Ag2HgGeTe4 (space group #82), +0.75% biaxial strain in the (001) plane
functional: SG4
lowest optical phonon at the zone centre (negative if imaginary): 18.64 cm⁻¹

Mg7Ag2In (space group P3m1)
functional: r2SCAN
states at the Fermi level: 0.35 per eV per atom